Computed values

Ba5Au4 (P21/c) by r2SCAN → states at Fermi level with spin-orbit coupling 0.68 per eV per atom
Ag2In6Sn (C2/m) by r2SCAN → states at Fermi level with spin-orbit coupling 0.37 per eV per atom